PBEsol gives wurtzite SiGe a total energy per atom referenced to the zinc-blende (B3) structure of 11.08 meV atom⁻¹.

LDA gives wurtzite cadmium oxide in P63mc (remark: doubtful: it includes the strain energy of another functional's geometry) a total energy per atom referenced to the zinc-blende (B3) structure of -11.86 meV atom⁻¹.